Laboratory data

Experiment gives Nd0.45Y0.55MnO3 (amplitude of collinear spin density wave, for Mn, along b, 30 K) an ordered moment of 2.84 μB. Experiment gives BaMnF4 (for Mn, 4.7 K) an ordered moment of 4.8 μB.